Computed values

r2SCAN+rVV10 gives the (0 1 1) monoclinic Ag<sub>2</sub>MgSiS<sub>4</sub> surface (Pc, #7) (remark: perhaps lowered by a distortion) an E<sub>surf</sub> of 0.5 J/m^2.

r2SCAN meta-GGA predicts that the (0 1 0) orthorhombic Nb<sub>2</sub>WRuO<sub>8</sub> surface (Cmmm, #65) (slab thickness = 10.3 Å) has an E<sub>surf</sub> of 1.2 J/m^2.

MACE-MPA-0 (machine-learned potential) predicts that the (1 0 0) monoclinic Ta<sub>2</sub>NiGe surface (P2<sub>1</sub>/m, #11) (slab thickness = 9.6 Å) has an E<sub>surf</sub> of 2.4 J/m^2.

r2SCAN meta-GGA gives the (111) surface of La3U2O10 (C2/m) (remark: may be polar) an E<sub>surf</sub> of 0.6 J/m^2.

r2SCAN meta-GGA predicts that the (1 1 0) cubic Mn<sub>23</sub>C<sub>6</sub> surface (Fm-3m, #225) has an E<sub>surf</sub> of 1.9 J/m^2.

r2SCAN+rVV10 gives the (1 0 1) orthorhombic Ca<sub>3</sub>Au surface (Pnma, #62) an E<sub>surf</sub> of 0.7 J/m^2.

DFT-LDA gives the (1 1 0) tetragonal Mg<sub>5</sub>ZnO<sub>6</sub> surface (P-4m2, #115) (slab thickness = 7.9 Å) (remark: doubtful: it includes the strain energy of another functional's geometry) an E<sub>surf</sub> of 1.2 J/m^2.

r2SCAN meta-GGA gives the (1 1 2) tetragonal TiRh<sub>4</sub>Ga<sub>3</sub> surface (P4/mmm, #123) (top layer TiRh<sub>4</sub>Ga<sub>3</sub>, then TiRh<sub>4</sub>Ga<sub>3</sub>) an E<sub>surf</sub> of 1.5 J/m^2.

r2SCAN+rVV10 gives the (2 1 0) tetragonal Li<sub>6</sub>Cd<sub>5</sub>SnSb<sub>4</sub> surface (I-4, #82) an E<sub>surf</sub> of 0.6 J/m^2.

r2SCAN+rVV10 predicts that the (120) surface of Sc5Te4 (I4/m) has an E<sub>surf</sub> of 0.6 J/m^2.

r2SCAN meta-GGA predicts that the (02-21) surface of NaNbO3 (R-3c) has an E<sub>surf</sub> of 1.0 J/m^2.

r2SCAN meta-GGA predicts that the (0 1 0) orthorhombic Cs<sub>2</sub>CrTe<sub>2</sub> surface (Ibam, #72) has an E<sub>surf</sub> of 0.1 J/m^2.

r2SCAN meta-GGA gives the (1 0 1) orthorhombic HfZrC surface (Imma, #74) an E<sub>surf</sub> of 2.4 J/m^2.

r2SCAN meta-GGA predicts that the (0 0 1) tetragonal Ti<sub>3</sub>Pd<sub>4</sub> surface (I4/mmm, #139) has an E<sub>surf</sub> of 1.7 J/m^2.

r2SCAN+rVV10 gives the (001) surface of LiBa3BiTe2 (Cmce) an E<sub>surf</sub> of 0.4 J/m^2.

r2SCAN+rVV10 predicts that the (10-10) hexagonal ScNi<sub>2</sub>Sb surface (P6<sub>3</sub>/mmc, #194) (slab thickness = 7.2 Å) has an E<sub>surf</sub> of 2.1 J/m^2.

r2SCAN+rVV10 predicts that the (0 0 1) triclinic Ag<sub>2</sub>HgGeTeS<sub>3</sub> surface (P1, #1) (remark: may be polar) has an E<sub>surf</sub> of 0.5 J/m^2.

r2SCAN+rVV10 gives the (302) surface of Rb4Pd2PoSe2S (Pmma) an E<sub>surf</sub> of 0.4 J/m^2.

r2SCAN meta-GGA gives the (10-11) rhombohedral V<sub>2</sub>O<sub>3</sub> surface (top layer O, then V, O and V) an E<sub>surf</sub> of 1.7 J/m^2.

r2SCAN meta-GGA gives the (311) surface of TiFeIrSi (F-43m) an E<sub>surf</sub> of 2.4 J/m^2.

r2SCAN meta-GGA gives the (1 0 1) tetragonal Ta<sub>4</sub>NiGa surface (P4/nbm, #125) (ISPIN = 1) an E<sub>surf</sub> of 2.8 J/m^2.

r2SCAN+rVV10 gives the (10-17) rhombohedral Sr<sub>2</sub>CuO<sub>2</sub>Cl surface (R-3m, #166) an E<sub>surf</sub> of 0.7 J/m^2.

r2SCAN meta-GGA gives the (1 1 0) orthorhombic BeGeN<sub>2</sub> surface (Pna2<sub>1</sub>, #33) (top layer GeN, then GeN and BeN) an E<sub>surf</sub> of 3.0 J/m^2.

r2SCAN meta-GGA predicts that the (001) surface of NbWO4 (P21) has an E<sub>surf</sub> of 1.5 J/m^2.